Computed values

According to GFN1-xTB (tight binding), ordered Sn0.125Si0.875 (P-43m) has a unit cell volume (8 atoms) of 183.7 Å³.

According to r2SCAN, AlB2-type MgB2 (P6/mmm) has a conventional cell volume of 28.53 Å³ and a number of formula units Z of 1.

At the r2SCAN+U level, GdMoO4Cl (C2/m) shows a volume of the unit cell (Z = 4) of 498.4 Å³.

According to PBEsol, ordered V5Ge1.5Si1.5 (Fmm2) has a cell volume V of 835.8 Å³ and a number of atoms in the cell of 64.

According to r2SCAN+rVV10, W4SeTe7 (Cm) has a conventional cell volume of 602.1 Å³ and a number of formula units Z of 2.

At the SevenNet-0 (machine-learned potential) level, YTeO (Cmce) shows a conventional cell volume (Z = 8) of 507.7 Å³.

According to PBEsol, ZnPb2O3 (C2/m) has a unit cell volume of 454.3 Å³ and a number of atoms in the cell of 24.

At the PET-MAD-S 1.6 (machine-learned potential) level, AlGa2BP3Sb (P3m1) shows a unit-cell volume of 159.5 Å³, a number of atoms in the cell of 8 and a volume per atom of 19.94 Å³.